Calculated properties

formula & space group & case & method & tensile surface stress averaged over directions [N/m] \\
\hline
barium magnesium rhenium oxide (110) & Fm$\bar{3}$m, #225 & terminated by 2 O, with Ba$_{2}$MgReO$_{2}$ beneath & r²SCAN & 0.3 \\
NbO2 & P21/c & (10-1) surface, ending in O over O and Nb & r²SCAN & -0.4 \\
GaY$_{3}$S$_{6}$ (110) & Cmc2$_{1}$, #36 & S-terminated, with Y beneath & r²SCAN & 0.5 \\
L12 Zn$_{3}$Mn (111) & - & Zn3Mn-terminated, with Zn3Mn beneath & r²SCAN & 1.9 \\
Be$_{13}$Gd (110) & Fm$\bar{3}$c, #226 & terminated by a half layer of GdBe, with Be beneath & r²SCAN & 1.5 \\
Cd$_{2}$TeSe (110) & I$\bar{4}$2d, #122 & Cd-terminated, with TeSe beneath & r2SCAN+rVV10 & 0.3 \\
ZrBiBa$_{2}$O$_{6}$ (010) & P$\bar{1}$, #2 & terminated by a half layer of Bi, with O beneath & r²SCAN & 1.0 \\
La2Ni5B4 & C2/m & (110) surface, ending in B over Ni & r²SCAN & 2.1 \\
Pd$_{3}$NiSi$_{4}$ (100) & P2$_{1}$/m, #11 & terminated by a half layer of Pd, with Si beneath & r²SCAN & 2.8 \\
SrAu2O4 & I41/a & (101) surface, ending in half a plane of Au over Sr & r²SCAN & 0.1 \\
Ga$_{2}$NiLa$_{5}$ (100) & Pbam, #55 & La-terminated, with La and Ga beneath & r²SCAN & 1.1 \\
Hägg carbide (Fe$_{5}$C$_{2}$) & - & (001)-oriented surface, FeC-terminated, with Fe beneath & r²SCAN & 2.1 \\
lutetium nickelate perovskite (010) & P2$_{1}$/c, #14 & terminated by 2 O, with Lu beneath & r²SCAN & 1.5 \\
Pd$_{2}$CoTe$_{2}$ (110) & Ibam, #72 & Pd-terminated, with Te beneath & r²SCAN & -0.2 \\
B2 NiSi & Pm-3m & (111) surface, ending in half a plane of Si over Ni & r²SCAN & 4.6 \\
Ba5Sr4In4 & I4/m & (001) surface, ending in Ba5Sr4In4 over Ba5Sr4In4 & r²SCAN & 0.3 \\
La2Ni3 & Cmce & (001) surface, ending in half a plane of Ni over La & r²SCAN & 1.9 \\
Rb & Im-3m & (211) surface, ending in Rb over Rb & r²SCAN & 0.0 \\
L21 AlMnPd$_{2}$ (110) & - & AlMnPd2-terminated, with AlMnPd2 beneath & r²SCAN & 2.0 \\
CuInSeS & Cc & (010) surface, ending in Se over In & r²SCAN & 0.2 \\
Zr$_{3}$Sb (110) & I$\bar{4}$, #82 & Zr-terminated, with Zr and ZrSb beneath & r²SCAN & 0.2 \\
Fe3N & C2221 & (110) surface, ending in Fe over FeN & r²SCAN & -0.1 \\
chromium tetraphosphide (110) & C2/c, #15 & terminated by a half layer of P, with P beneath & r²SCAN & 1.9 \\
LaPtGa & Pnma & (101) surface, ending in LaPt over La & r²SCAN & 1.1 \\
TiZr (010) & Amm2, #38 & Zr-terminated, with Zr and 2 Ti beneath & r²SCAN & 2.4 \\
PdZrSi (210) & Pnma, #62 & Si-terminated, with Zr beneath & r²SCAN & 1.6 \\
AlSc$_{3}$N$_{2}$ (10$\bar{1}$0) & P6$_{3}$/mmc, #194 & terminated by 0.5 Al (out of ScAl), with Sc (out of ScN), N (out of ScN), ScAl$_{0.5}$ (out of ScAl) and ScN beneath & r²SCAN & 1.3 \\
C2AS (100) & P2$_{1}$, #4 & terminated by a half layer of Ca, with Ca beneath & r²SCAN & -2.1 \\
YbNaP$_{2}$S$_{6}$ (010) & P$\bar{1}$, #2 & S-terminated, with P beneath & r2SCAN+rVV10 & -0.1 \\
germanium difluoride (101) & P2$_{1}$2$_{1}$2$_{1}$, #19 & Ge-terminated, with F beneath & r2SCAN+rVV10 & 0.1 \\
D1a Ni$_{4}$W (110) & - & Ni-terminated, with Ni and W beneath & r²SCAN & 1.5 \\
BiSbS$_{3}$ (201) & Pnma, #62 & S-terminated, with Bi beneath & r2SCAN+rVV10 & 0.1 \\